First-principles data

r2SCAN+rVV10 gives RbGeVTe3 [P21/m] a magnitude of ms(V) with SOC of 2.09 μ_B, a magnitude of ms(Te) with SOC of 0.09 μ_B and a net spin magnetic moment including spin–orbit interaction of 2.03 μB per formula unit.
r2SCAN+rVV10 with HSE06 band edges predicts that S_i in As2SeS2 [P21/c] has a ZPL (e⁻ capture at q = +1) of 1.57 eV, a relaxation energy for electron capture in charge state +1 of 0.27 eV, an average phonon energy for electron capture in charge state +1 of 23 meV, a lower-bound Huang-Rhys factor for capture of an electron by the defect with charge +1 of 11.8, a classical barrier for nonradiative electron capture in the +1 charge state of 1.53 eV and a PL band maximum ħω_max for radiative capture of a CBM electron in charge state +1 of 1.30 eV.